First-principles data

Calculations on trigonal TaSnAsO6 (P312) with DFT (PBEsol) yield a cell volume V (Z = 1) of 106.3 Å³ and a volume per atom of 11.81 Å³.

With PET-OMat-S (machine-learned potential), we obtain for tetragonal Ir2Ti2Lu (I4/mmm) a unit cell volume (Z = 2) of 190.7 Å³ and a volume per atom of 19.07 Å³.

With DFT (r2SCAN), we obtain for tetragonal CoNb8 (I4/mmm) a volume of the conventional unit cell (Z = 2) of 307.9 Å³.

With DFT (PBEsol), we obtain for Cd2AsCl (I-42d) a unit-cell volume (Z = 4) of 458.5 Å³.

Calculations on tetragonal Ag3Mg (I4/mmm) with PW91 yield a conventional cell volume (8 atoms) of 142.9 Å³ and a volume per atom of 17.87 Å³.

With DFT (r2SCAN), we obtain for tetragonal GaZn2CoLa (P4/mmm) a cell volume (5 atoms) of 95.90 Å³ and a volume per atom of 19.18 Å³.

With DFT (PBEsol), we obtain for GeSi3C3Sn (Pm) a volume of the conventional unit cell (Z = 1) of 120.2 Å³.

With DFT (PBEsol), we obtain for orthorhombic SnPb2MgSe4 (Cmmm) a volume of the unit cell (Z = 2) of 418.0 Å³ and a volume per atom of 26.12 Å³.

Calculations on rhombohedral In6AlAs6Bi (R3m) with DFT (PBEsol) yield a unit cell volume (hexagonal axes) of 1205 Å³ and a number of atoms in the cell of 42.

With DFT (r2SCAN), we obtain for orthorhombic MgGeAsP (I212121) a cell volume V (16 atoms) of 372.0 Å³.

Calculations on trigonal NiHgSrF6 (P-31c) with r2SCAN+U yield a unit cell volume of 279.9 Å³ and a number of atoms in the cell of 18.

Calculations on ilmenite-type magnesium metagermanate with DFT (PBEsol) yield a volume of the unit cell (hexagonal axes) of 293.7 Å³, a number of formula units Z of 6 and a volume per atom of 9.790 Å³.